DFT results

AlCOSc (R3̄m) by r²SCAN+rVV10 -> formation energy from the elements -1.95 eV/atom
L12 Al₃Zr (Pm3̄m) by r2SCAN -> ρ 4.19 g/cm³, energy above the convex hull of competing phases 24 meV atom⁻¹, E_coh per atom 4.62 eV/atom, DOS at EF 0.42 per eV per atom; vs experiment: Al3Zr (tetragonal, I4/mmm): density 4.1 g/cm³